We ran r2SCAN with the gap of HSE06, with independent particles on Hf3 La2 O12 Y2 (P1̄) and found that its highest principal refractive index n_max (λ → ∞) is 2.00 and its oscillator energy in the single-oscillator model of refractive index dispersion is 10.3 eV.